Simulation summary

Fe4Pt5Au (P4/mmm); r2SCAN; saturation magnetization: 1.18 T; P(E$_{F}$): -54 %
Pd2CeGe (Pnma, no. 62); r2SCAN; saturation magnetization: 0.16 T; P(E$_{F}$): 37 %
Y$_{2}$Ni$_{3}$PtSi$_{4}$ (P$\bar{4}$m2, no. 115); r2SCAN; saturation magnetization: 0.046 T; P(E$_{F}$): -4 %
BiMnSn$_{2}$Se$_{5}$ (Cmc2$_{1}$, no. 36); r²SCAN+rVV10; saturation magnetization: 0.20 T; P(E$_{F}$): 81 %
Ra$_{2}$NiNpO$_{6}$ (Fm$\bar{3}$m, no. 225); r²SCAN+U; saturation magnetization: 0.23 T
Sc$_{5}$Bi$_{3}$ (Pnma, no. 62); r2SCAN; saturation magnetization: 0.083 T; P(E$_{F}$): -10 %
MnBr2Cl (Pnna); r²SCAN+U+rVV10; saturation magnetization: 0.46 T; P(E$_{F}$): 100 %
Cs$_{2}$Ac$_{2}$PuO$_{6}$ (C2/m, no. 12); r2SCAN; saturation magnetization: 0.18 T
TaFe$_{9}$Al$_{2}$ (P4/mmm, no. 123); r2SCAN; saturation magnetization: 1.54 T; P(E$_{F}$): -30 %
UGe3S6 (P21/m); r²SCAN+rVV10; saturation magnetization: 0.10 T
Ca$_{2}$SnVO$_{6}$ (P2$_{1}$/c, no. 14); r²SCAN+U; saturation magnetization: 0.10 T
Ti$_{6}$MnTe$_{2}$ (P$\bar{6}$2m, no. 189); r2SCAN; saturation magnetization: 0.21 T; P(E$_{F}$): -9 %
Mn$_{4}$O$_{7}$F (Cc, no. 9); r²SCAN+U; saturation magnetization: 0.71 T
HfCr$_{2}$CP (Cmcm, no. 63); r2SCAN; saturation magnetization: 0.13 T; P(E$_{F}$): -5 %
Cu$_{3}$Mn$_{3}$O$_{8}$ spinel (P4$_{3}$32, no. 212); r²SCAN+U; saturation magnetization: 0.65 T
Y5Al2Sb2 (Cmce); r²SCAN+rVV10; saturation magnetization: 0.042 T; P(E$_{F}$): 40 %